First-principles data

1. ordered In0.5Al0.5P (P-4m2, No. 115), Al vacancy (V_Al): r²SCAN with HSE06 band edges (+3/+1) level relative to the valence band maximum 0.26 eV, (+3/+1) level's depth below the conduction band minimum 2.01 eV, (+1/-2) level relative to the valence band maximum 1.24 eV, (+1/-2) level's depth below the conduction band minimum 1.03 eV, (-2/-3) level relative to the valence band maximum 1.32 eV, (-2/-3) level's depth below the conduction band minimum 0.95 eV
2. Sb(0001) (R-3m)/Cu2HgGeS4(110) (I-42m): r²SCAN+rVV10 (remark: this method failed a lab check: work of separation) work per unit area to separate the interface into two free surfaces 0.42 J/m²
3. YPS4 homobilayer: r²SCAN+rVV10 (remark: this method failed a lab check: work of separation) energy per unit area required to separate the layers 0.219 J/m²
4. Li2MgMnF6 (lithium magnesium manganese fluoride) (R3, No. 146): r²SCAN+U NV (300 K) 2.9e+21 cm⁻³, separation of the two highest valence bands in the VBM spin channel 0.00 eV, absolute energy difference between the majority- and minority-spin VBMs 2.90 eV
5. C8H17NSSi (P-1, No. 2): r²SCAN+rVV10 shifted to the HSE06 gap energy at which direct absorption first reaches 1 per micrometre 4.00 eV, calculated E_onset − Eg 0.12 eV, energy at which direct absorption first reaches 10 per micrometre 4.65 eV, absorption coefficient at 589 nm from direct transitions 0.00 per μm, theoretical maximum power conversion efficiency of a 0.5 μm thick solar cell from direct absorption 0.0 %
6. Mn2Ga2Ge (manganese gallium germanide) (C2/m, No. 12): DFT-r2SCAN theoretical density 6.79 g/cm3, energy above the convex hull of competing phases 96 meV atom⁻¹, E_coh 3.29 eV per atom, Fermi-level density of states 0.34 per eV per atom
7. BiTi2TaO8 (bismuth titanium tantalum oxide) (C2/m, No. 12): DFT-r2SCAN Bi-site Vzz -14.0 ×10²¹ V/m², EFG asymmetry parameter η at the Bi site 0.04, size of the Bi NMR quadrupolar coupling CQ 143 MHz, max. NQR freq. (Bi) 23.8 MHz, Ti-site Vzz 6.93 ×10²¹ V/m², EFG asymmetry parameter η at the Ti site 0.22
8. BaLuCuS2Se (Cmcm), on the lattice of BaLaCuS2Se: SCAN0 calculated Eg 3.00 eV
9. Zr2NiPd intermetallic (Amm2, No. 38): DFT-r2SCAN ρλ product along the least favorable axis 21.6 ×10⁻¹⁶ Ω m²
10. LuSb2O4Cl (P4/mmm, No. 123): r²SCAN shifted to the HSE06 gap calculated E_onset − Eg 0.70 eV, energy at which direct absorption first reaches 10 per micrometre 4.05 eV, absorption coefficient at 589 nm from direct transitions 0.00 per μm, theoretical maximum power conversion efficiency of a 0.5 μm thick solar cell from direct absorption 7.7 %
11. CoCuSb2 (cobalt copper antimonide) (P-3m1, No. 164): DFT-r2SCAN Co-site Vzz 1.06 ×10²¹ V/m², EFG asymmetry parameter η at the Co site 0.00, size of the Co NMR quadrupolar coupling CQ 10.8 MHz, max. NQR freq. (Co) 2.31 MHz, Cu-site Vzz -4.89 ×10²¹ V/m², EFG asymmetry parameter η at the Cu site 0.00
12. BaBi2F12 (barium bismuth fluoride) (P-1, No. 2): r²SCAN and r²SCAN+rVV10 ion-clamped dielectric constant 2.53, vibrational part of the static dielectric constant 4.57, optical refractive index 1.59, birefringence Δn 0.034, electronic zero-frequency reflectivity R(0) 0.052, electronic polarizability 17.3 Å³ per formula unit